Computed values

* AsCoNb [Pnma, no. 62]: r2SCAN meta-GGA unit cell volume (12 atoms) 167.2 Å³
* O2Ti [Cmc2_1, no. 36]: r2SCAN meta-GGA unit cell volume (24 atoms) 584.3 Å³
* O5V3 [P2/c, no. 13]: r²SCAN+U+rVV10 unit cell volume 327.4 Å³, number of formula units Z 4
* PSc4Se3 [I4/mmm, no. 139]: r2SCAN meta-GGA unit cell volume (16 atoms) 319.7 Å³
* CuAg2Sn [I4/mmm]: DFT (PBEsol) unit cell volume 134.6 Å³, number of formula units Z 2
* Cs2NaO4V [P2_1/m, no. 11]: r2SCAN meta-GGA unit cell volume 310.0 Å³, number of formula units Z 2
* Cu2NiSn [Pmn2_1, no. 31]: MACE-MPA-0 (machine-learned potential) unit cell volume 110.6 Å³, number of atoms in the cell 8, volume per atom 13.82 Å³
* NiO6Pt2 [P-31m, no. 162]: r²SCAN+U unit cell volume 96.21 Å³, number of atoms in the cell 9
* Au7P10I [P-31m]: DFT (PBE) unit cell volume 383.2 Å³, number of formula units Z 1
* HgSbSe [R-3m]: r²SCAN+D4 unit cell volume (hexagonal axes) 539.3 Å³, number of formula units Z 6
* half-Heusler HfIrAs [F-43m]: HSE12s unit cell volume (Z = 4) 220.6 Å³
* AlMg2NbO6 [R3, no. 146]: DFT-LDA unit cell volume (hexagonal axes) 296.4 Å³, number of atoms in the cell 30, volume per atom 9.880 Å³
* Na2O2Sr [P-3m1, no. 164]: BLYP unit cell volume (5 atoms) 80.70 Å³
* Ti5NbCN5 [P3m1]: SevenNet-0 (machine-learned potential) unit cell volume (Z = 1) 119.3 Å³, volume per atom 9.938 Å³
* KLiO6Ta2 [R3, no. 146]: DFT (PBEsol) unit cell volume (hexagonal axes) 369.4 Å³, number of formula units Z 3
* Ac2CoO6Rh [P2_1/c, no. 14]: r²SCAN+U unit cell volume 258.6 Å³, number of formula units Z 2
* AgAu2Mg2Ti2Zn [P-4m2, no. 115]: DFT (PBEsol) unit cell volume 132.0 Å³, number of formula units Z 1
* CsCuS3Si [C222_1, no. 20]: r²SCAN+rVV10 unit cell volume 622.8 Å³, number of formula units Z 4, volume per atom 25.95 Å³
* Cd2SSe [P3m1, no. 156]: MACE-MPA-0 (machine-learned potential) unit cell volume 113.0 Å³, number of atoms in the cell 4
* Hf2N3Ti [I4/mmm, no. 139]: DFT (PBEsol) unit cell volume (Z = 2) 130.0 Å³
* Ba8La15O32Rh [R-3m, no. 166]: HSE06 hybrid DFT unit cell volume (hexagonal axes, 168 atoms) 3345 Å³
* BiSbSe2Te [Cm, no. 8]: DFT-LDA unit cell volume 572.3 Å³, number of atoms in the cell 20
* Co5Fe2Ni [P4/mmm, no. 123]: EAM (force field) unit cell volume (Z = 1) 89.72 Å³, volume per atom 11.22 Å³
* Al3Ga3P4Sb2 [Pmm2, no. 25]: DFT (PBEsol) unit cell volume 273.6 Å³, number of formula units Z 1
* Sr2RhZn [Amm2]: r2SCAN meta-GGA unit cell volume 226.5 Å³, number of atoms in the cell 8, volume per atom 28.31 Å³
* PtSe4Ta [P2/m, no. 10]: optB88-vdW unit cell volume (Z = 1) 141.8 Å³, volume per atom 23.63 Å³
* Heusler MnNi2Sb [Fm-3m]: PET-OMat-S (machine-learned potential) unit cell volume 221.6 Å³, number of atoms in the cell 16
* GaIn3Se4 [I-42m, no. 121]: PW91 unit cell volume 453.9 Å³, number of formula units Z 2
* Cd2S3SeZn2 [P3m1, no. 156]: DFT (PBE) unit cell volume 192.9 Å³, number of formula units Z 1
* orthorhombic GeMgN2 [Pna2_1, no. 33]: DFT-LDA unit cell volume (16 atoms) 184.0 Å³
* SeTeTlZr [P3m1, no. 156]: r²SCAN+rVV10 unit cell volume 119.0 Å³, number of atoms in the cell 4
* AlGa3N4 [Cm, no. 8]: PET-OMAD-S (machine-learned potential) unit cell volume 178.5 Å³, number of formula units Z 2